CsSiH5 (space group Imma, orthorhombic)
functional: r2SCAN
E above hull: 45 meV atom⁻¹
cohesive energy per atom: 2.57 eV/atom
calculated density: 2.64 g/cm³

CeI2Br2 (space group C2/c, monoclinic)
functional: r²SCAN+rVV10
E above hull: 141 meV atom⁻¹
cohesive energy per atom: 3.51 eV/atom
calculated density: 4.65 g/cm³
heat of formation with spin-orbit effects included: -1.470 eV/atom

K2(O2)F2 (space group P2_1/c, monoclinic)
functional: r2SCAN
E above hull: 53 meV atom⁻¹
cohesive energy per atom: 3.43 eV/atom
calculated density: 2.14 g/cm³

Ba3NpF10 (space group Cmcm, orthorhombic)
functional: r2SCAN
E above hull: 0.0 meV atom⁻¹
cohesive energy per atom: 5.54 eV/atom
calculated density: 5.94 g/cm³
heat of formation with spin-orbit effects included: -4.163 eV/atom

YbICl2 (space group C2/m, monoclinic)
functional: r²SCAN+rVV10
E above hull: 38 meV atom⁻¹
cohesive energy per atom: 3.65 eV/atom
calculated density: 4.67 g/cm³
heat of formation with spin-orbit effects included: -2.090 eV/atom

KLiSn2Cl6 (space group P1)
functional: r²SCAN+rVV10
E above hull: 51 meV atom⁻¹
cohesive energy per atom: 3.32 eV/atom
calculated density: 2.88 g/cm³
heat of formation with spin-orbit effects included: -1.580 eV/atom

RbSnAs (space group P6_3mc, hexagonal)
functional: r²SCAN+rVV10
E above hull: 0.0 meV atom⁻¹
cohesive energy per atom: 2.94 eV/atom
calculated density: 4.68 g/cm³
heat of formation with spin-orbit effects included: -0.489 eV/atom

Rb2Na2SI2 (space group I4/mmm, tetragonal)
functional: r²SCAN+rVV10
E above hull: 76 meV atom⁻¹
cohesive energy per atom: 2.86 eV/atom
calculated density: 3.18 g/cm³
heat of formation with spin-orbit effects included: -1.438 eV/atom

KNaFe2Br6 (space group C2/c, monoclinic)
functional: r²SCAN+U+rVV10
E above hull: 54 meV atom⁻¹
calculated density: 3.56 g/cm³

RbErSnTe3 (space group P2_1/m, monoclinic)
functional: r²SCAN+rVV10
remark: 4f levels left out
E above hull: 20 meV atom⁻¹
calculated density: 5.55 g/cm³
heat of formation with spin-orbit effects included: -1.149 eV/atom

La7Mo7O30 (space group R-3, rhombohedral)
functional: r²SCAN+U
E above hull: 1 meV atom⁻¹
calculated density: 6.09 g/cm³

C15H12N2O6 (space group P-1, triclinic)
functional: r²SCAN+rVV10
E above hull: 339 meV atom⁻¹
cohesive energy per atom: 5.10 eV/atom
calculated density: 1.63 g/cm³

Ag2Zr(PO4)2 (space group P-3)
functional: r2SCAN
E above hull: 51 meV atom⁻¹
cohesive energy per atom: 5.38 eV/atom
calculated density: 4.45 g/cm³

Ba2Cu3VS6 (space group C2/c)
functional: r2SCAN
E above hull: 23 meV atom⁻¹
cohesive energy per atom: 4.44 eV/atom
calculated density: 4.46 g/cm³

AgMn2InTe4 (space group I-42m, tetragonal)
functional: r²SCAN+rVV10
E above hull: 14 meV atom⁻¹
cohesive energy per atom: 3.28 eV/atom
calculated density: 5.46 g/cm³
heat of formation with spin-orbit effects included: -0.425 eV/atom

CsS3 (space group P-1, triclinic)
functional: r²SCAN+rVV10
E above hull: 0.0 meV atom⁻¹
cohesive energy per atom: 3.19 eV/atom
calculated density: 3.15 g/cm³
experimental value: density = 3.076 g/cm³ (triclinic)

monoclinic RbTaO3 (space group C2/m)
functional: r2SCAN
E above hull: 0.0 meV atom⁻¹
cohesive energy per atom: 6.30 eV/atom
calculated density: 6.27 g/cm³
heat of formation with spin-orbit effects included: -2.851 eV/atom

TlReO4 (space group P21/c)
functional: r2SCAN
E above hull: 0.0 meV atom⁻¹
cohesive energy per atom: 5.16 eV/atom
calculated density: 6.97 g/cm³
heat of formation with spin-orbit effects included: -1.614 eV/atom
experimental value: TlReO4 (phase not stated): density = 6.89 g/cm³

Rb3NaU3Se8 (space group C2/m)
functional: r²SCAN+rVV10
E above hull: 8 meV atom⁻¹
cohesive energy per atom: 4.44 eV/atom
calculated density: 5.48 g/cm³
heat of formation with spin-orbit effects included: -1.562 eV/atom

Ag3InTiTe4 (space group P-43m, cubic)
functional: r²SCAN+rVV10
E above hull: 150 meV atom⁻¹
cohesive energy per atom: 3.28 eV/atom
calculated density: 5.68 g/cm³
heat of formation with spin-orbit effects included: -0.264 eV/atom

C8H10Br2N6Zn (space group P-1, triclinic)
functional: r²SCAN+rVV10
E above hull: 152 meV atom⁻¹
cohesive energy per atom: 4.59 eV/atom
calculated density: 2.20 g/cm³

Na3YBi2Se6 (space group C2/m, monoclinic)
functional: r²SCAN+rVV10
E above hull: 2 meV atom⁻¹
cohesive energy per atom: 3.66 eV/atom
calculated density: 5.59 g/cm³
heat of formation with spin-orbit effects included: -1.182 eV/atom

Cm2H4Se (space group R-3m, rhombohedral)
functional: r2SCAN
E above hull: 0.0 meV atom⁻¹
cohesive energy per atom: 3.80 eV/atom
calculated density: 10.15 g/cm³
total magnetization: 0.00 μB per formula unit
heat of formation with spin-orbit effects included: -1.019 eV/atom

Cs2Ni3Te4 (space group Fmmm)
functional: r²SCAN+rVV10
E above hull: 26 meV atom⁻¹
cohesive energy per atom: 3.48 eV/atom
calculated density: 5.75 g/cm³
heat of formation with spin-orbit effects included: -0.551 eV/atom

Bi2CdO2Se2 (space group P42/nmc)
functional: r2SCAN
E above hull: 20 meV atom⁻¹
cohesive energy per atom: 3.29 eV/atom
calculated density: 8.18 g/cm³
heat of formation with spin-orbit effects included: -0.819 eV/atom

Cu3Ni(OH)6Br2 (space group R-3m, rhombohedral)
functional: r²SCAN+U
E above hull: 0.0 meV atom⁻¹
calculated density: 4.30 g/cm³

lanthanum(III) tungstate (La2W3O12) (space group C2/c, monoclinic)
functional: r2SCAN
E above hull: 0.0 meV atom⁻¹
cohesive energy per atom: 6.74 eV/atom
calculated density: 6.56 g/cm³
heat of formation with spin-orbit effects included: -2.858 eV/atom
experimental value: density = 6570 kg/m³, formation enthalpy = -4540 kJ/mol

C7H11ClN2O2S (space group P-1)
functional: r²SCAN+rVV10
E above hull: 233 meV atom⁻¹
cohesive energy per atom: 4.42 eV/atom
calculated density: 1.57 g/cm³

MnSnS4 (space group P2/m, monoclinic)
functional: r²SCAN+rVV10
E above hull: 46 meV atom⁻¹
cohesive energy per atom: 3.82 eV/atom
calculated density: 4.04 g/cm³
heat of formation with spin-orbit effects included: -0.612 eV/atom

SrYAl3O7 (space group Cmm2, orthorhombic)
functional: r2SCAN
E above hull: 18 meV atom⁻¹
cohesive energy per atom: 6.48 eV/atom
calculated density: 3.96 g/cm³

manganese phosphorus triselenide (MnPSe3) (space group R-3, rhombohedral)
functional: r²SCAN+rVV10
E above hull: 0.0 meV atom⁻¹
cohesive energy per atom: 3.53 eV/atom
calculated density: 4.58 g/cm³

SrInF5 (space group C2/c)
functional: r2SCAN
E above hull: 47 meV atom⁻¹
cohesive energy per atom: 4.63 eV/atom
calculated density: 3.96 g/cm³